Calculated properties

* monoclinic EuCaI₄ in P2/m: r²SCAN+rVV10 shifted to the HSE06 gap E_onset (direct absorption, α = 1/μm) 3.13 eV, calculated energy difference ΔE (absorption onset minus band gap) 0.07 eV, E_onset (direct absorption, α = 10/μm) 6.61 eV, direct contribution to the absorption coefficient at 589 nm 0.00 per μm, maximum theoretical PV efficiency for a 0.5-micrometer-thick absorber (direct absorption only) 3.3 %
* BaAgSn2 in Cmcm: r2SCAN meta-GGA principal EFG component Vzz at the Ba site -2.87 ×10²¹ V/m², barium electric field gradient (EFG) asymmetry parameter 0.27, absolute value of the nuclear quadrupole coupling constant of barium 16.4 MHz, highest Ba NQR frequency 8.30 MHz, principal EFG component Vzz at the Ag site -2.89 ×10²¹ V/m², silver electric field gradient (EFG) asymmetry parameter 0.31
* ferroelectric LiNbO3 in R3c, Zr on Li's site: r²SCAN with HSE06 band edges (remark: further charges may be stable) full width at half maximum of the emission band at 300 K for hole capture at charge +2 0.56 eV
* trigonal Cd₂MgAs₂ in P3̄m1: r2SCAN meta-GGA calculated minimum direct band gap 0.44 eV
* NbPd4Pt2 in P1: r2SCAN meta-GGA DOS at EF with SOC 0.62 per eV per atom
* orthorhombic In₉Pt₂Ba₃ in Immm: r2SCAN meta-GGA DOS at EF 0.49 per eV per atom
* Ge₀.₃Si₀.₂₉As₀.₁Te₀.₃₁ glass: r²SCAN+rVV10 (remark: a learned potential made the glass) mass density (ρ) 4.676 g/cm^3, E 45.575 GPa, ⟨CN⟩ 3.280, mean bond length ⟨d⟩ 2.517 Å, formation energy per atom (E_form) 0.099 eV per atom
* cubic Cu₃Tb₃Sb₄ in I4̄3d, terbium vacancy, optimal growth conditions for forming the defect: r²SCAN with HSE06 band edges formation energy E_f of the defect with charge 0 for a Fermi level at the top of the valence band 2.24 eV, formation energy E_f of the defect with charge -1 for a Fermi level at the top of the valence band 2.26 eV, formation energy E_f of the defect with charge -2 for a Fermi level at the top of the valence band 2.31 eV, formation energy E_f of the defect with charge -3 for a Fermi level at the top of the valence band 2.43 eV
* trigonal InBaCsCl₆ in P3̄1c: r²SCAN+rVV10 average Bader volume of Cs 39.4 Å3, average Bader volume of Ba 28.7 Å3, average Bader volume of In 13.6 Å3, average Bader volume of Cl 36.1 Å3
* monoclinic MgSr₂Cl₆ in P2₁/c: r²SCAN+rVV10 distance to the convex hull 2 meV atom⁻¹, cohesive energy (E_coh) 4.20 eV per atom, calculated density 3.06 g/cm^3
* HfTi3 in P63/mmc: r2SCAN meta-GGA average volume per atom 19 Å3/atom
* C2H6N2O in P212121: r²SCAN+rVV10 shifted to the HSE06 gap E_onset (direct absorption, α = 1/μm) 6.08 eV, calculated energy difference ΔE (absorption onset minus band gap) 0.02 eV, E_onset (direct absorption, α = 10/μm) 6.09 eV, direct contribution to the absorption coefficient at 589 nm 0.00 per μm, maximum theoretical PV efficiency for a 0.5-micrometer-thick absorber (direct absorption only) 0.0 %
* monoclinic Hg₂CuTeO₆ in C2/m: HSE06 hybrid DFT calculated energy band gap 1.5 eV
* NaCl-type HoSe: r2SCAN meta-GGA shear modulus 35.7 GPa, E 94.7 GPa, lateral contraction ratio ν 0.33, calculated density 8.74 g/cm^3, bulk modulus 90.7 GPa, universal anisotropic index 5.9
* Ti (0001)–polar orthorhombic hafnia-type ZrO₂ (110) interface: r²SCAN+rVV10 separation between the metal and substrate slabs 1.52 Å
* cubic NiCo₃Si₈ in Pm3̄m, (110) in-plane biaxial strain of +1.5%: r2SCAN meta-GGA ρ(300 K) 9 μΩ cm
* monoclinic Bi₂Se₃ in C2/m: r²SCAN shifted to the HSE06 gap + spin-orbit coupling long-wavelength refractive index 4.10, high-frequency dielectric constant ε∞ 16.8, real part of the complex refractive index at 589 nm 4.58, optical birefringence (λ → ∞) 0.413, birefringence at a wavelength of 589 nm 0.610, E_onset (direct absorption, α = 1/μm) 0.92 eV [experiment: Bi2Se3 (R-3m): electronic permittivity = 29 (in the basal plane, 298 K, free-carrier (Drude) part separated, infrared reflectance oscillator fit)]
* rhombohedral RhGaO₃ in R3̄: r2SCAN meta-GGA Froehlich coupling parameter of the electron polaron 1.03, binding energy of the electron polaron 69 meV, electron polaron mass 1.1 m₀, average LO phonon energy 66 meV
* orthorhombic Ti₄CaN₆ in Cmcm: r2SCAN meta-GGA high-frequency dielectric constant ε∞ 13.2, ionic contribution to the dielectric constant 69.3, refractive index 3.64, birefringence 0.548, normal-incidence reflectivity from ε∞ 0.323, electronic polarisability 22.4 Å³ per formula unit
* Pm-3m BaNbO3(111) on R-3c Ga2O3(0001): r²SCAN+rVV10 with HSE06 band edges (remark: this method failed a lab check: a barrier's change between two metals on one substrate) Schottky barrier height for electrons 0.03 eV, Schottky barrier height for holes 4.61 eV
* cubic BiGa₃ in Pm3̄m: r2SCAN meta-GGA electron occupation of the 4s subshell per gallium atom 1.5, band center ε_4s − EF of occupied Ga states -4.83 eV, electron occupation of the 4p subshell per gallium atom 1.6, band center ε_4p − EF of occupied Ga states -3.97 eV, electron occupation of the 6s subshell per bismuth atom 1.7, band center ε_6s − EF of occupied Bi states -10.51 eV
* PbSnTe2 in R-3m: GW (G₀W₀@r²SCAN) calculated energy band gap 0.7 eV
* tetragonal Cu₃MgBa₂Sb₄ in P4̄m2: r²SCAN+rVV10 DOS at EF with SOC 0.10 per eV per atom
* B2 CdEu: r2SCAN meta-GGA plasma energy 3.90 eV, square root of the mean-square Fermi velocity 5.08 ×10⁵ m/s, ρ0 × λ 17.6 ×10⁻¹⁶ Ω m²